Computed values

r2SCAN meta-GGA gives La2Ag4Zn3In (P-4m2) a mean net atomic charge of La from Bader analysis of 1.57 e, a mean net atomic charge of Ag from Bader analysis of -0.70 e, a mean net atomic charge of Zn from Bader analysis of -0.12 e and a mean net atomic charge of In from Bader analysis of 0.02 e.
r2SCAN meta-GGA predicts that ZnAu₂F₈ (P4/mcc, no. 124) has a mean net atomic charge of Zn from Bader analysis of 1.58 e, a mean net atomic charge of Au from Bader analysis of 1.58 e and a mean net atomic charge of F from Bader analysis of -0.59 e.
r²SCAN+rVV10 gives CsGe₂SbCl₈ (P1̄, no. 2) a mean net atomic charge of Cs from Bader analysis of 0.89 e, a mean net atomic charge of Ge from Bader analysis of 1.15 e, a mean net atomic charge of Sb from Bader analysis of 1.69 e and a mean net atomic charge of Cl from Bader analysis of -0.61 e.
r2SCAN meta-GGA gives BiPdSnO6 (P-31c) a mean net atomic charge of Bi from Bader analysis of 2.29 e, a mean net atomic charge of Pd from Bader analysis of 1.55 e, a mean net atomic charge of Sn from Bader analysis of 2.55 e and a mean net atomic charge of O from Bader analysis of -1.06 e.
r2SCAN meta-GGA gives Pr₃Au₆Sn₅ (Pmmn, no. 59) a mean net atomic charge of Pr from Bader analysis of 1.58 e, a mean net atomic charge of Au from Bader analysis of -0.92 e and a mean net atomic charge of Sn from Bader analysis of 0.15 e.
r2SCAN meta-GGA gives VRh₆Ir₂ (C2/m, no. 12) a mean net atomic charge of V from Bader analysis of 1.27 e, a mean net atomic charge of Rh from Bader analysis of -0.08 e and a mean net atomic charge of Ir from Bader analysis of -0.38 e.
r²SCAN+U gives K2Fe(HPO4)(H2PO4)F2 (P21) a mean net atomic charge of K from Bader analysis of 0.89 e, a mean net atomic charge of Fe from Bader analysis of 2.10 e, a mean net atomic charge of H from Bader analysis of 0.67 e, a mean net atomic charge of P from Bader analysis of 3.88 e, a mean net atomic charge of O from Bader analysis of -1.51 e and a mean net atomic charge of F from Bader analysis of -0.79 e.
r2SCAN meta-GGA gives Co₄NiRhIr₂ (P4/mmm, no. 123) a mean net atomic charge of Co from Bader analysis of 0.41 e, a mean net atomic charge of Ni from Bader analysis of 0.05 e, a mean net atomic charge of Rh from Bader analysis of -0.26 e and a mean net atomic charge of Ir from Bader analysis of -0.71 e.
r2SCAN meta-GGA predicts that SrYMnS4 (P-1) has a mean net atomic charge of Sr from Bader analysis of 1.55 e, a mean net atomic charge of Y from Bader analysis of 2.03 e, a mean net atomic charge of Mn from Bader analysis of 1.26 e and a mean net atomic charge of S from Bader analysis of -1.21 e.
r2SCAN meta-GGA predicts that La2MgAu3Al4 (P-4m2) has a mean net atomic charge of La from Bader analysis of 1.53 e, a mean net atomic charge of Mg from Bader analysis of 1.45 e, a mean net atomic charge of Au from Bader analysis of -2.77 e and a mean net atomic charge of Al from Bader analysis of 0.95 e.
r2SCAN meta-GGA gives Zr₂V₃Fe (R3̄m, no. 166) a mean net atomic charge of Zr from Bader analysis of 1.08 e, a mean net atomic charge of V from Bader analysis of -0.18 e and a mean net atomic charge of Fe from Bader analysis of -1.63 e.
r²SCAN+U predicts that SrLaCuGaO₅ (Cm, no. 8) has a mean net atomic charge of Sr from Bader analysis of 1.61 e, a mean net atomic charge of La from Bader analysis of 2.16 e, a mean net atomic charge of Cu from Bader analysis of 1.14 e, a mean net atomic charge of Ga from Bader analysis of 1.86 e and a mean net atomic charge of O from Bader analysis of -1.35 e.
r2SCAN meta-GGA gives Mg4Pd5Zn (P4/mmm) a mean net atomic charge of Mg from Bader analysis of 1.58 e, a mean net atomic charge of Pd from Bader analysis of -1.35 e and a mean net atomic charge of Zn from Bader analysis of 0.44 e.
r²SCAN+rVV10 gives LaPdSb (F4̄3m, no. 216) a mean net atomic charge of La from Bader analysis of 1.55 e, a mean net atomic charge of Pd from Bader analysis of -0.81 e and a mean net atomic charge of Sb from Bader analysis of -0.74 e.
r²SCAN+rVV10 predicts that Ag2MnP2S6 (C2/c) has a mean net atomic charge of Ag from Bader analysis of 0.43 e, a mean net atomic charge of Mn from Bader analysis of 1.28 e, a mean net atomic charge of P from Bader analysis of 1.24 e and a mean net atomic charge of S from Bader analysis of -0.77 e.
r²SCAN+rVV10 gives C₁₄H₁₈Cl₂N₆O₆Pd (P1̄, no. 2) a mean net atomic charge of Pd from Bader analysis of 0.79 e, a mean net atomic charge of C from Bader analysis of 0.63 e, a mean net atomic charge of O from Bader analysis of -0.85 e, a mean net atomic charge of N from Bader analysis of -0.85 e, a mean net atomic charge of H from Bader analysis of 0.10 e and a mean net atomic charge of Cl from Bader analysis of -0.55 e.
r2SCAN meta-GGA predicts that Ba3LaY2Cu6O14 (Fmm2) has a mean net atomic charge of Ba from Bader analysis of 1.55 e, a mean net atomic charge of La from Bader analysis of 2.15 e, a mean net atomic charge of Y from Bader analysis of 2.23 e, a mean net atomic charge of Cu from Bader analysis of 1.08 e and a mean net atomic charge of O from Bader analysis of -1.26 e.
r2SCAN meta-GGA gives GdNiIn2 (Cmcm) a mean net atomic charge of Gd from Bader analysis of 1.44 e, a mean net atomic charge of Ni from Bader analysis of -0.84 e and a mean net atomic charge of In from Bader analysis of -0.30 e.
r²SCAN+rVV10 predicts that Ba₄AlBi₄ (P4₂/nmc, no. 137) has a mean net atomic charge of Ba from Bader analysis of 1.28 e, a mean net atomic charge of Al from Bader analysis of 1.20 e and a mean net atomic charge of Bi from Bader analysis of -1.58 e.
r2SCAN meta-GGA predicts that ordered RhSn₀.₅Ge₀.₅ (Pmmn, no. 59) has a mean net atomic charge of Rh from Bader analysis of -0.57 e, a mean net atomic charge of Sn from Bader analysis of 0.68 e and a mean net atomic charge of Ge from Bader analysis of 0.46 e.
r²SCAN+rVV10 gives CaLaCuSe₃ (Pnma, no. 62) a mean net atomic charge of Ca from Bader analysis of 1.52 e, a mean net atomic charge of La from Bader analysis of 1.81 e, a mean net atomic charge of Cu from Bader analysis of 0.29 e and a mean net atomic charge of Se from Bader analysis of -1.21 e.
r2SCAN meta-GGA gives Ag3Zn2Al3 (P-1) a mean net atomic charge of Ag from Bader analysis of -0.77 e, a mean net atomic charge of Zn from Bader analysis of -0.07 e and a mean net atomic charge of Al from Bader analysis of 0.82 e.
r2SCAN meta-GGA predicts that ZrFe₂GeC (Cmcm, no. 63) has a mean net atomic charge of Zr from Bader analysis of 1.87 e, a mean net atomic charge of Fe from Bader analysis of 0.26 e, a mean net atomic charge of Ge from Bader analysis of -0.75 e and a mean net atomic charge of C from Bader analysis of -1.63 e.
r2SCAN meta-GGA gives CeMn2Al10 (Cmcm) a mean net atomic charge of Ce from Bader analysis of 1.24 e, a mean net atomic charge of Mn from Bader analysis of -1.79 e and a mean net atomic charge of Al from Bader analysis of 0.23 e.